Simulation summary

compound, space group, functional, μ_0M (r2SCAN) [T]
tetragonal InMnAs, P4/nmm, DFT (r2SCAN), 0.00
tetragonal FeNb2B2, P4/mbm, DFT (r2SCAN), 0.00